{"compound": "As2Pd5Sn", "space_group": "Immm", "system": "at the lattice parameters of Ni5SnAs2", "method": "PBEsol+DMFT", "maximum long-time d-shell magnetic moment in the paramagnetic phase [μB]": 0.026, "maximum instantaneous local moment of a d shell [μB]": 0.745, "m*/m_band": 1.019}
{"compound": "FeS", "space_group": "P63/mmc", "method": "PBEsol+DMFT", "maximum long-time d-shell magnetic moment in the paramagnetic phase [μB]": 0.671, "maximum instantaneous local moment of a d shell [μB]": 1.818, "m*/m_band": 1.804}
{"compound": "AlFe6Ga", "space_group": "Amm2", "method": "PBEsol+DMFT", "maximum long-time d-shell magnetic moment in the paramagnetic phase [μB]": 1.436, "maximum instantaneous local moment of a d shell [μB]": 2.166, "m*/m_band": 3.642}
{"compound": "PtTe4Ti", "space_group": "P2/m", "method": "PBEsol+DMFT", "maximum long-time d-shell magnetic moment in the paramagnetic phase [μB]": 0.287, "maximum instantaneous local moment of a d shell [μB]": 1.550, "m*/m_band": 1.213}
{"compound": "Ag8Cu2Mn", "space_group": "C2/m", "method": "PBEsol+DMFT", "maximum long-time d-shell magnetic moment in the paramagnetic phase [μB]": 3.824, "maximum instantaneous local moment of a d shell [μB]": 3.897}
{"compound": "infinite-layer LaNiO2", "system": "at 5 gigapascals", "method": "PBEsol+DMFT", "maximum long-time d-shell magnetic moment in the paramagnetic phase [μB]": 0.783, "maximum instantaneous local moment of a d shell [μB]": 1.081}
{"compound": "Ti3CoS6", "space_group": "R-3", "system": "neutral S vacancy, 30-atom cell", "method": "PBEsol+DMFT", "maximum long-time d-shell magnetic moment in the paramagnetic phase [μB]": 0.928, "maximum instantaneous local moment of a d shell [μB]": 1.604}
{"compound": "NiPdSe2", "space_group": "Pnnm", "method": "PBEsol+DMFT", "maximum long-time d-shell magnetic moment in the paramagnetic phase [μB]": 0.138, "maximum instantaneous local moment of a d shell [μB]": 1.047, "m*/m_band": 1.270}
{"compound": "CuNbNiRu", "space_group": "Pmmm", "method": "PBEsol+DMFT", "maximum long-time d-shell magnetic moment in the paramagnetic phase [μB]": 0.097, "maximum instantaneous local moment of a d shell [μB]": 1.721, "m*/m_band": 1.158}
{"compound": "AlMn2Si", "space_group": "P4/mmm", "system": "substitutional Ga impurity at the Si site, 1 in every 8 substituted", "method": "PBEsol+DMFT", "maximum long-time d-shell magnetic moment in the paramagnetic phase [μB]": 1.143, "maximum instantaneous local moment of a d shell [μB]": 2.167}
{"compound": "ScNbW4", "space_group": "F-43m", "system": "on the lattice of ScZrW4", "method": "PBEsol+DMFT", "maximum long-time d-shell magnetic moment in the paramagnetic phase [μB]": 0.044, "maximum instantaneous local moment of a d shell [μB]": 1.753, "m*/m_band": 1.014}
{"compound": "MnFe3Si4", "space_group": "R3", "method": "PBEsol+DMFT", "maximum long-time d-shell magnetic moment in the paramagnetic phase [μB]": 0.567, "maximum instantaneous local moment of a d shell [μB]": 1.891, "m*/m_band": 1.503}
{"compound": "ZrFeSb", "space_group": "P63mc", "method": "PBEsol+DMFT", "maximum long-time d-shell magnetic moment in the paramagnetic phase [μB]": 0.887, "maximum instantaneous local moment of a d shell [μB]": 1.881, "m*/m_band": 1.943}
{"compound": "marcasite-type As2Ni", "method": "PBEsol+DMFT", "maximum long-time d-shell magnetic moment in the paramagnetic phase [μB]": 0.047, "maximum instantaneous local moment of a d shell [μB]": 1.031, "m*/m_band": 1.105}
{"compound": "Co2FeSi", "space_group": "Fm-3m", "system": "-1.2% [001] uniaxial strain", "method": "PBEsol+DMFT", "maximum long-time d-shell magnetic moment in the paramagnetic phase [μB]": 2.502, "maximum instantaneous local moment of a d shell [μB]": 2.712}
{"compound": "Co2Ge2Si", "space_group": "P-3m1", "method": "PBEsol+DMFT", "maximum long-time d-shell magnetic moment in the paramagnetic phase [μB]": 0.061, "maximum instantaneous local moment of a d shell [μB]": 1.323, "m*/m_band": 1.207}